Q: What does DFT-PBEsol give for ordered K₂Si₀.₅Ge₀.₅Sb₂ in I222?
A: The volume of the conventional unit cell is 714.5 Å³ and the number of atoms in the cell is 20.